First-principles data

## Mg2NaInSe4 in Cm
DFT-HSE06 results
mean Na-site bond distance (CN = 4): 2.759 Å